tetragonal Ca₂MgPt₃Al₄ [P4̄m2] by DFT-r2SCAN => plasma frequency ωp 5.02 eV, root-mean-square Fermi velocity 6.17 ×10⁵ m/s, resistivity–mean free path product (ρλ) 12.4 ×10⁻¹⁶ Ω m², ħω_p,min 3.26 eV, ωp,max 5.70 eV, ρλ product along the best axis 9.56 ×10⁻¹⁶ Ω m²
tetragonal Sc₅AlSb₂ [I4/mcm] by DFT-r2SCAN => plasma frequency ωp 2.10 eV, root-mean-square Fermi velocity 2.43 ×10⁵ m/s, resistivity–mean free path product (ρλ) 29.5 ×10⁻¹⁶ Ω m², ħω_p,min 1.49 eV, ωp,max 2.96 eV, ρλ product along the best axis 15.7 ×10⁻¹⁶ Ω m²
monoclinic La₃Rh₄Al₇ [C2/m] by DFT-r2SCAN => plasma frequency ωp 3.36 eV, root-mean-square Fermi velocity 4.02 ×10⁵ m/s, resistivity–mean free path product (ρλ) 18.7 ×10⁻¹⁶ Ω m², ħω_p,min 2.20 eV, ωp,max 4.37 eV, ρλ product along the best axis 11.9 ×10⁻¹⁶ Ω m²
monoclinic Ca₂Pd₆InB [C2/m] by DFT-r2SCAN => plasma frequency ωp 3.97 eV, root-mean-square Fermi velocity 5.86 ×10⁵ m/s, resistivity–mean free path product (ρλ) 19.0 ×10⁻¹⁶ Ω m², ħω_p,min 3.51 eV, ωp,max 4.73 eV, ρλ product along the best axis 14.0 ×10⁻¹⁶ Ω m²
hexagonal Sr₄Zn₂AlSi₅ [P6̄m2] by DFT-r2SCAN => plasma frequency ωp 3.76 eV, root-mean-square Fermi velocity 5.90 ×10⁵ m/s, resistivity–mean free path product (ρλ) 22.2 ×10⁻¹⁶ Ω m², ħω_p,min 0.31 eV, ωp,max 4.60 eV, ρλ product along the best axis 14.8 ×10⁻¹⁶ Ω m²
tetragonal MgW₄O₁₂ [P4̄2m] by r2SCAN+U => plasma frequency ωp 2.84 eV, root-mean-square Fermi velocity 5.41 ×10⁵ m/s, resistivity–mean free path product (ρλ) 34.3 ×10⁻¹⁶ Ω m², ħω_p,min 0.47 eV, ωp,max 3.46 eV, ρλ product along the best axis 23.1 ×10⁻¹⁶ Ω m²
NiBi2 [Pnma] by r2SCAN+rVV10 => plasma frequency ωp 3.95 eV, root-mean-square Fermi velocity 5.58 ×10⁵ m/s, resistivity–mean free path product (ρλ) 18.5 ×10⁻¹⁶ Ω m², ħω_p,min 2.97 eV, ωp,max 4.43 eV, ρλ product along the best axis 14.9 ×10⁻¹⁶ Ω m²
Ta2Ni21B6 [Fm-3m] by DFT-r2SCAN => plasma frequency ωp 2.65 eV, root-mean-square Fermi velocity 2.03 ×10⁵ m/s, resistivity–mean free path product (ρλ) 15.5 ×10⁻¹⁶ Ω m²
orthorhombic Nd₂Ni₇P₄ [Pmn2₁] by DFT-r2SCAN => plasma frequency ωp 1.97 eV, root-mean-square Fermi velocity 1.84 ×10⁵ m/s, resistivity–mean free path product (ρλ) 25.6 ×10⁻¹⁶ Ω m², ħω_p,min 1.61 eV, ωp,max 2.24 eV, ρλ product along the best axis 20.1 ×10⁻¹⁶ Ω m²
rhombohedral Rb₄Ce₃PaS₈ [R3̄m] by r2SCAN+rVV10 => plasma frequency ωp 0.82 eV, root-mean-square Fermi velocity 1.31 ×10⁵ m/s, resistivity–mean free path product (ρλ) 113 ×10⁻¹⁶ Ω m², ħω_p,min 0.79 eV, ωp,max 0.89 eV, ρλ product along the best axis 112 ×10⁻¹⁶ Ω m²
rhombohedral SrPd₄CuSb₂ [R3̄m] by DFT-r2SCAN => plasma frequency ωp 4.61 eV, root-mean-square Fermi velocity 5.36 ×10⁵ m/s, resistivity–mean free path product (ρλ) 13.4 ×10⁻¹⁶ Ω m², ħω_p,min 2.47 eV, ωp,max 5.37 eV, ρλ product along the best axis 10.4 ×10⁻¹⁶ Ω m²
TaNb4Se2S2 [C2/m] by DFT-r2SCAN => plasma frequency ωp 3.22 eV, root-mean-square Fermi velocity 3.97 ×10⁵ m/s, resistivity–mean free path product (ρλ) 21.1 ×10⁻¹⁶ Ω m², ħω_p,min 2.71 eV, ωp,max 3.94 eV, ρλ product along the best axis 14.3 ×10⁻¹⁶ Ω m²
potassium-intercalated graphite (KC₈) by DFT-r2SCAN => plasma frequency ωp 4.17 eV, root-mean-square Fermi velocity 6.33 ×10⁵ m/s, resistivity–mean free path product (ρλ) 20.0 ×10⁻¹⁶ Ω m², ħω_p,min 0.96 eV, ωp,max 5.07 eV, ρλ product along the best axis 13.9 ×10⁻¹⁶ Ω m²; vs measured: plasma energy = 5.8 eV (unscreened, graphite intercalation compound, EELS)
rhombohedral KTiS₂ [R3̄m] by DFT-r2SCAN => plasma frequency ωp 1.49 eV, root-mean-square Fermi velocity 2.51 ×10⁵ m/s, resistivity–mean free path product (ρλ) 56.5 ×10⁻¹⁶ Ω m², ħω_p,min 0.02 eV, ωp,max 1.83 eV, ρλ product along the best axis 37.7 ×10⁻¹⁶ Ω m²
orthorhombic CaNi₅ [Imma] by DFT-r2SCAN => plasma frequency ωp 4.30 eV, root-mean-square Fermi velocity 3.31 ×10⁵ m/s, resistivity–mean free path product (ρλ) 10.8 ×10⁻¹⁶ Ω m², ħω_p,min 4.07 eV, ωp,max 4.67 eV, ρλ product along the best axis 8.81 ×10⁻¹⁶ Ω m²
tetragonal Ca₂Pd₄CuGa₃ [P4̄m2] by DFT-r2SCAN => plasma frequency ωp 4.66 eV, root-mean-square Fermi velocity 6.50 ×10⁵ m/s, resistivity–mean free path product (ρλ) 15.3 ×10⁻¹⁶ Ω m², ħω_p,min 4.64 eV, ωp,max 4.70 eV, ρλ product along the best axis 14.7 ×10⁻¹⁶ Ω m²
Ba5Sr5In2 [C2/m] by DFT-r2SCAN => plasma frequency ωp 1.48 eV, root-mean-square Fermi velocity 2.17 ×10⁵ m/s, resistivity–mean free path product (ρλ) 53.7 ×10⁻¹⁶ Ω m², ħω_p,min 1.38 eV, ωp,max 1.57 eV, ρλ product along the best axis 49.0 ×10⁻¹⁶ Ω m²
tetragonal Ni₂Zn₅ [P4/mbm] by DFT-r2SCAN => plasma frequency ωp 6.47 eV, root-mean-square Fermi velocity 7.61 ×10⁵ m/s, resistivity–mean free path product (ρλ) 9.57 ×10⁻¹⁶ Ω m², ħω_p,min 5.55 eV, ωp,max 6.88 eV, ρλ product along the best axis 8.70 ×10⁻¹⁶ Ω m²
Ba2Cu3Al5 [Ibam] by DFT-r2SCAN => plasma frequency ωp 3.56 eV, root-mean-square Fermi velocity 4.31 ×10⁵ m/s, resistivity–mean free path product (ρλ) 18.1 ×10⁻¹⁶ Ω m², ħω_p,min 2.99 eV, ωp,max 3.85 eV, ρλ product along the best axis 15.9 ×10⁻¹⁶ Ω m²
orthorhombic HfTiAu₆ [Pmm2] by DFT-r2SCAN => plasma frequency ωp 3.87 eV, root-mean-square Fermi velocity 5.01 ×10⁵ m/s, resistivity–mean free path product (ρλ) 17.3 ×10⁻¹⁶ Ω m², ħω_p,min 3.21 eV, ωp,max 4.58 eV, ρλ product along the best axis 12.2 ×10⁻¹⁶ Ω m²
trigonal Ni₂PtAl₃ [P3̄m1] by DFT-r2SCAN => plasma frequency ωp 6.58 eV, root-mean-square Fermi velocity 7.44 ×10⁵ m/s, resistivity–mean free path product (ρλ) 8.74 ×10⁻¹⁶ Ω m², ħω_p,min 6.40 eV, ωp,max 6.66 eV, ρλ product along the best axis 8.56 ×10⁻¹⁶ Ω m²
rhombohedral CaCuAu₄Ga₂ [R3̄m] by DFT-r2SCAN => plasma frequency ωp 6.19 eV, root-mean-square Fermi velocity 9.01 ×10⁵ m/s, resistivity–mean free path product (ρλ) 12.0 ×10⁻¹⁶ Ω m², ħω_p,min 4.04 eV, ωp,max 7.03 eV, ρλ product along the best axis 9.52 ×10⁻¹⁶ Ω m²
Ca3LaGa4 [P4/mmm] by DFT-r2SCAN => plasma frequency ωp 4.94 eV, root-mean-square Fermi velocity 6.67 ×10⁵ m/s, resistivity–mean free path product (ρλ) 14.3 ×10⁻¹⁶ Ω m², ħω_p,min 4.84 eV, ωp,max 4.99 eV, ρλ product along the best axis 13.9 ×10⁻¹⁶ Ω m²
ScW6Mo5 [Immm] by DFT-r2SCAN => plasma frequency ωp 5.62 eV, root-mean-square Fermi velocity 6.12 ×10⁵ m/s, resistivity–mean free path product (ρλ) 10.3 ×10⁻¹⁶ Ω m², ħω_p,min 5.48 eV, ωp,max 5.79 eV, ρλ product along the best axis 9.79 ×10⁻¹⁶ Ω m²
tetragonal Sr₂Pt₃GaGe₄ [P4̄m2] by DFT-r2SCAN => plasma frequency ωp 4.95 eV, root-mean-square Fermi velocity 7.23 ×10⁵ m/s, resistivity–mean free path product (ρλ) 15.0 ×10⁻¹⁶ Ω m², ħω_p,min 3.28 eV, ωp,max 5.60 eV, ρλ product along the best axis 12.0 ×10⁻¹⁶ Ω m²
trigonal Na₃Li₄Sn₂ [P3̄m1] by DFT-r2SCAN => plasma frequency ωp 2.91 eV, root-mean-square Fermi velocity 5.08 ×10⁵ m/s, resistivity–mean free path product (ρλ) 31.7 ×10⁻¹⁶ Ω m², ħω_p,min 1.09 eV, ωp,max 3.47 eV, ρλ product along the best axis 22.6 ×10⁻¹⁶ Ω m²
orthorhombic Y₆IrCu₂ [Immm] by DFT-r2SCAN => plasma frequency ωp 1.94 eV, root-mean-square Fermi velocity 2.07 ×10⁵ m/s, resistivity–mean free path product (ρλ) 29.5 ×10⁻¹⁶ Ω m², ħω_p,min 1.53 eV, ωp,max 2.29 eV, ρλ product along the best axis 21.7 ×10⁻¹⁶ Ω m²
tetragonal Mg₅ZnSn [P4/mmm] by DFT-r2SCAN => plasma frequency ωp 4.92 eV, root-mean-square Fermi velocity 8.18 ×10⁵ m/s, resistivity–mean free path product (ρλ) 17.4 ×10⁻¹⁶ Ω m², ħω_p,min 4.44 eV, ωp,max 5.14 eV, ρλ product along the best axis 16.1 ×10⁻¹⁶ Ω m²
tetragonal Sc₄NbZn₅ [P4/mmm] by DFT-r2SCAN => plasma frequency ωp 3.43 eV, root-mean-square Fermi velocity 3.51 ×10⁵ m/s, resistivity–mean free path product (ρλ) 15.6 ×10⁻¹⁶ Ω m², ħω_p,min 3.23 eV, ωp,max 3.53 eV, ρλ product along the best axis 14.8 ×10⁻¹⁶ Ω m²
orthorhombic Ca₂Pd₄Ga₃ [Cmce] by DFT-r2SCAN => plasma frequency ωp 3.63 eV, root-mean-square Fermi velocity 4.87 ×10⁵ m/s, resistivity–mean free path product (ρλ) 19.6 ×10⁻¹⁶ Ω m², ħω_p,min 3.26 eV, ωp,max 3.86 eV, ρλ product along the best axis 17.1 ×10⁻¹⁶ Ω m²
Ba2SrMgO [P4/mmm] by r2SCAN+rVV10 => plasma frequency ωp 1.65 eV, root-mean-square Fermi velocity 2.84 ×10⁵ m/s, resistivity–mean free path product (ρλ) 57.4 ×10⁻¹⁶ Ω m², ħω_p,min 1.57 eV, ωp,max 1.69 eV, ρλ product along the best axis 54.4 ×10⁻¹⁶ Ω m²
rhombohedral Ag₆ZnGa₈ [R3̄] by DFT-r2SCAN => plasma frequency ωp 4.70 eV, root-mean-square Fermi velocity 7.64 ×10⁵ m/s, resistivity–mean free path product (ρλ) 17.9 ×10⁻¹⁶ Ω m², ħω_p,min 4.54 eV, ωp,max 4.78 eV, ρλ product along the best axis 17.6 ×10⁻¹⁶ Ω m²